Task: estimate the r2SCAN with HSE06 band edges result for Cr_Ti in dibarium titanate (#14) (remark: Its formation energy is below zero at every Fermi level, so either the crystal takes up this defect in bulk, or a competing phase that would limit it isn't listed).
Answer: transition level ε(2+/+) measured from the VBM 1.89 eV, transition level ε(2+/+) measured down from the CBM 3.85 eV, transition level ε(+/0) measured from the VBM 2.75 eV, donor ionization energy (+/0) 2.98 eV, acceptor ionization energy (0/-) 4.65 eV and transition level ε(0/-) measured down from the CBM 1.08 eV

Task: estimate the HSE06 result for N_O in Y3BiO7 (#2) (lattice site 2i, frac. coords [0.3, 0.07, 0.51]) (remark: further charges may be stable).
Answer: acceptor ionization energy (0/-) 2.16 eV and transition level ε(0/-) measured down from the CBM 0.89 eV

Task: estimate the r2SCAN with HSE06 band edges result for S on O's site in CaSe2O5 (Pbca) (site 8c at 0.24 0.13 0.77) (remark: further charges may be stable).
Answer: transition level ε(2+/+) measured from the VBM 0.90 eV, transition level ε(2+/+) measured down from the CBM 4.00 eV, transition level ε(+/0) measured from the VBM 0.95 eV and donor ionization energy (+/0) 3.95 eV

Task: estimate the DD-RSH-CAM result for Cr_Er in NaErO2 (#15) (crystallographic site 4e, x/a = 0, y/b = 0.31, z/c = 0.25) (remark: 4f levels left out).
Answer: transition level ε(-/2-) measured from the VBM 7.45 eV and transition level ε(-/2-) measured down from the CBM 0.10 eV

Q: What does HSE06 give for F on O's site in Sr2P6O17 (P21) (site 2a at 0.23 0.98 0.04)?
A: The transition level ε(+/-) measured from the VBM is 4.33 eV and the transition level ε(+/-) measured down from the CBM is 3.16 eV.

Task: estimate the DD-RSH-CAM result for V_F in Sr2BN2F (#62).
Answer: transition level ε(+/0) measured from the VBM 3.18 eV, donor ionization energy (+/0) 1.83 eV, acceptor ionization energy (0/-) 4.34 eV and transition level ε(0/-) measured down from the CBM 0.67 eV

Task: estimate the DD-RSH-CAM result for V_F in rutile magnesium difluoride.
Answer: transition level ε(+/0) measured from the VBM 10.47 eV, donor ionization energy (+/0) 3.77 eV, acceptor ionization energy (0/-) 11.67 eV and transition level ε(0/-) measured down from the CBM 2.57 eV

Q: What does r2SCAN+rVV10 with HSE06 band edges give for Cd on Te's site in MgCd7Te8 (F-43m) (site 16e at 0.62 0.62 0.62)?
A: The transition level ε(2+/+) measured from the VBM is 0.95 eV, the transition level ε(2+/+) measured down from the CBM is 0.81 eV, the transition level ε(+/0) measured from the VBM is 0.98 eV, the donor ionization energy (+/0) is 0.78 eV, the acceptor ionization energy (0/-) is 1.60 eV and the transition level ε(0/-) measured down from the CBM is 0.16 eV.

Task: estimate the DD-RSH-CAM result for N_S in Cu2ZnSiTe3S (#8).
Answer: acceptor ionization energy (0/-) 0.03 eV and transition level ε(0/-) measured down from the CBM 1.26 eV

Q: What does HSE06 give for Si_i in 15R-carborundum (remark: further charges may be stable)?
A: The transition level ε(4+/2+) measured from the VBM is 1.13 eV, the transition level ε(4+/2+) measured down from the CBM is 1.73 eV, the transition level ε(2+/0) measured from the VBM is 2.41 eV and the transition level ε(2+/0) measured down from the CBM is 0.44 eV.

Q: What does r2SCAN with HSE06 band edges give for N_O in lanthanum orthoantimonate (#14) (crystallographic site 4e, x/a = 0.26, y/b = 0.56, z/c = 0.47)?
A: The transition level ε(+/0) measured from the VBM is 0.23 eV, the donor ionization energy (+/0) is 4.73 eV, the acceptor ionization energy (0/-) is 2.08 eV and the transition level ε(0/-) measured down from the CBM is 2.88 eV.

Task: estimate the r2SCAN with HSE06 band edges result for S_O in anticotunnite dilithium oxide (remark: further charges may be stable).
Answer: transition level ε(+/0) measured from the VBM 1.12 eV, donor ionization energy (+/0) 6.37 eV, acceptor ionization energy (0/-) 7.12 eV and transition level ε(-/2-) measured from the VBM 7.31 eV

Q: What does r2SCAN+rVV10 with HSE06 band edges give for N_S in Ag3SbSe2S2 (#5)?
A: The transition level ε(+/-) measured from the VBM is 0.41 eV and the transition level ε(+/-) measured down from the CBM is 0.67 eV.

Q: What does r2SCAN give for F on O's site next to Sr on Hf's site in HfO2 (Pca21) (remark: the host may rearrange around F_O–Sr_Hf(+1))?
A: The transition level ε(+/-) measured from the VBM is 0.20 eV.

Task: estimate the r2SCAN with HSE06 band edges result for N_Se in Mg2Zn3SeS4 (#119) (remark: further charges may be stable).
Answer: acceptor ionization energy (0/-) 1.05 eV and transition level ε(0/-) measured down from the CBM 2.48 eV

Task: estimate the HSE06 result for Se_i in HgZn3Se4 (#31).
Answer: transition level ε(+/0) measured from the VBM 0.35 eV and donor ionization energy (+/0) 1.34 eV

Task: estimate the r2SCAN result for N on B's site in h-BN (P63/mmc) (remark: the host may rearrange around N_B(-1)).
Answer: acceptor ionization energy (0/-) 4.44 eV

Q: What does r2SCAN with HSE06 band edges give for N_O in Sr2ZrO4 (#55) (4g site at (0.21, 0.05, 0)) (remark: further charges may be stable)?
A: The transition level ε(3+/2+) measured from the VBM is 0.98 eV, the transition level ε(3+/2+) measured down from the CBM is 4.13 eV, the transition level ε(2+/0) measured from the VBM is 1.49 eV, the transition level ε(2+/0) measured down from the CBM is 3.62 eV, the acceptor ionization energy (0/-) is 2.01 eV and the transition level ε(0/-) measured down from the CBM is 3.10 eV.

Task: estimate the r2SCAN with HSE06 band edges result for Ho on Na's site in NaCdAs (Pnma) (remark: further charges may be stable; 4f levels left out).
Answer: transition level ε(2+/+) measured from the VBM 0.23 eV, transition level ε(2+/+) measured down from the CBM 0.01 eV, transition level ε(+/0) measured from the VBM 0.23 eV and donor ionization energy (+/0) 0.00 eV

Task: estimate the DD-RSH-CAM result for V_O in tetragonal yttrium oxide fluoride (remark: further charges may be stable).
Answer: transition level ε(2+/+) measured from the VBM 5.41 eV, transition level ε(2+/+) measured down from the CBM 3.00 eV, transition level ε(+/0) measured from the VBM 5.84 eV, donor ionization energy (+/0) 2.57 eV, acceptor ionization energy (0/-) 7.35 eV and transition level ε(0/-) measured down from the CBM 1.06 eV

Q: What does HSE06 give for Sr vacancy in Sr2ZnSbP (P21/m) (site 2e at 0.19 0.25 0.4)?
A: The transition level ε(0/2-) measured from the VBM is 0.16 eV and the transition level ε(0/2-) measured down from the CBM is 0.83 eV.

Q: What does r2SCAN with HSE06 band edges give for F on O's site in LaTa3O9 (C2/m) (site 4i at 0.32 0 0.0)?
A: The transition level ε(+/0) measured from the VBM is 3.79 eV and the donor ionization energy (+/0) is 0.00 eV.

Task: estimate the DD-RSH-CAM result for Al_Be in kesterite Cu2BeSnSe4.
Answer: transition level ε(+/0) measured from the VBM 1.52 eV and donor ionization energy (+/0) 0.01 eV

Q: What does HSE06 give for Mg_i in BaMg2P2 (#164) (remark: further charges may be stable)?
A: The transition level ε(2+/+) measured from the VBM is 1.68 eV, the transition level ε(2+/+) measured down from the CBM is 0.11 eV, the transition level ε(+/0) measured from the VBM is 1.76 eV and the donor ionization energy (+/0) is 0.03 eV.

Task: estimate the DD-RSH-CAM result for V_O in yttrium monosilicate (#14) (crystallographic site 4e, x/a = 0.29, y/b = 0.07, z/c = 0.34).
Answer: transition level ε(2+/0) measured from the VBM 4.86 eV, transition level ε(2+/0) measured down from the CBM 3.31 eV, acceptor ionization energy (0/-) 7.19 eV, transition level ε(0/-) measured down from the CBM 0.99 eV, transition level ε(-/2-) measured from the VBM 7.44 eV and transition level ε(-/2-) measured down from the CBM 0.74 eV

Q: What does r2SCAN with HSE06 band edges give for Zn_i in dysprosium(III) oxide (#206) (remark: 4f levels left out)?
A: The transition level ε(2+/0) measured from the VBM is 4.20 eV, the transition level ε(2+/0) measured down from the CBM is 1.28 eV, the acceptor ionization energy (0/-) is 4.85 eV, the transition level ε(0/-) measured down from the CBM is 0.63 eV, the transition level ε(-/2-) measured from the VBM is 5.26 eV and the transition level ε(-/2-) measured down from the CBM is 0.22 eV.

Task: estimate the r2SCAN result for La on Ca's site next to a vacancy of Ca in CaF2 (Fm-3m) (remark: the host may rearrange around La_Ca–v_Ca(+1)).
Answer: transition level ε(+/0) measured from the VBM 0.10 eV

Q: What does r2SCAN with HSE06 band edges give for H_i in FeSi4As4 (#1)?
A: The transition level ε(+/-) measured from the VBM is 1.46 eV and the transition level ε(+/-) measured down from the CBM is 0.29 eV.

Task: estimate the HSE06 result for Li_i in bixbyite indium sesquioxide (#206).
Answer: transition level ε(+/0) measured from the VBM 2.57 eV and donor ionization energy (+/0) 0.03 eV

Task: estimate the DD-RSH-CAM result for Mg_In in luzonite-type InGa3N4 (remark: further charges may be stable).
Answer: acceptor ionization energy (0/-) 0.65 eV and transition level ε(0/-) measured down from the CBM 1.74 eV

Q: What does r2SCAN with HSE06 band edges give for Li_Sr in SrSc2S4 (#62) (remark: further charges may be stable)?
A: The acceptor ionization energy (0/-) is 0.10 eV and the transition level ε(0/-) measured down from the CBM is 2.24 eV.

Q: What does r2SCAN give for the C_O–Y_Zr center in monoclinic zirconium oxide (#14)?
A: The transition level ε(3+/2+) measured from the VBM is 2.07 eV, the transition level ε(2+/0) measured from the VBM is 2.42 eV, the acceptor ionization energy (0/-) is 2.67 eV and the transition level ε(-/3-) measured from the VBM is 2.58 eV.